| Formula | Space group | System | Functional | Result |
|---|---|---|---|---|
| Y4PS3 | I4/mmm | - | DFT (r2SCAN) | V_zz at the P nucleus -1.03 ×10²¹ V/m²; phosphorus electric field gradient (EFG) asymmetry parameter 0.00 |
| BeCu2SnSe2S2 | C2 | - | DFT (LDA) | calculated band gap 0.33 eV |
| Zr₅Co₅Bi₃ | R3m, no. 160 | double counting: fixed, bands: pbesol, kelvin: 600 | PBEsol+DMFT at 600 K with a fixed double counting | minimum of the magnetic-ion character at the VBM and at the CBM (DMFT, 0 if gapless or if the gap is set by a wide band) 0.00 % |
| C₁₀H₁₇NO₅S | P1̄, no. 2 | - | r²SCAN+rVV10 | energy separation ΔE to the next valence band 0.07 eV |